At the MACE-MPA-0 (machine-learned potential) level, Ba2ScAl3O8 (P3) shows a unit cell volume of 229.1 Å³ and a number of atoms in the cell of 14.
At the AM05 level, BaSiSe3 (C2/m) shows a volume of the conventional unit cell of 578.6 Å³, a number of formula units Z of 4 and a volume per atom of 28.93 Å³.
According to DFT (PBEsol), Ti4Ag9C3 (R-3m) has a unit-cell volume (hexagonal axes) of 696.0 Å³ and a number of formula units Z of 3.
At the LAK level, CrIr3 (Pm-3m) shows a unit cell volume of 56.89 Å³ and a number of formula units Z of 1.
According to r²SCAN+rVV10, TaPtTe3 (C2/m) has a unit cell volume (Z = 4) of 513.4 Å³.
At the HSE06 hybrid DFT level, ScTlS2 (R-3m) shows a volume of the conventional unit cell (hexagonal axes, 12 atoms) of 279.9 Å³.
According to r2SCAN meta-GGA, CdZn23Ga24O24N24 (Cm) has a conventional cell volume of 2260 Å³ and a number of formula units Z of 2.
At the rigid-ion Morse (force field) level, ilmenite-type NiTiO3 (remark: not the ground state) shows a unit cell volume (hexagonal axes) of 311.8 Å³ and a number of atoms in the cell of 30.
According to r2SCAN meta-GGA, Rh4PtZn4Ge (R-3m) has a volume of the conventional unit cell (hexagonal axes, 30 atoms) of 404.1 Å³ and a volume per atom of 13.47 Å³.
At the PET-OMat-S (machine-learned potential) level, InAl4N5 (I4/m) shows a unit cell volume (20 atoms) of 188.2 Å³ and a volume per atom of 9.412 Å³.
According to SCAN, ScP2 (P6/mmm) has a unit cell volume (3 atoms) of 50.37 Å³.
At the r2SCAN meta-GGA level, Zr2N2Te (Immm) shows a unit cell volume (10 atoms) of 196.8 Å³ and a volume per atom of 19.68 Å³.